rhombohedral MnNiAl2 (R-3m), V_Mn^× defect by r²SCAN => vacancy-induced Δμ_tot 3.63 μB
MgNb3Ru4 (I4/mmm), neutral Nb vacancy by r²SCAN => vacancy-induced Δμ_tot 0.00 μB
MgWO4 (C2/m), neutral W vacancy by r²SCAN => vacancy-induced Δμ_tot 0.00 μB
orthorhombic CuIn3P2Te2 (Cmm2), V_Cu^× defect by r²SCAN => vacancy-induced Δμ_tot 0.00 μB
rhombohedral ordered Cd0.25Zn0.75Te (R3m), V_Te^× defect by r2SCAN+rVV10 => vacancy-induced Δμ_tot 0.00 μB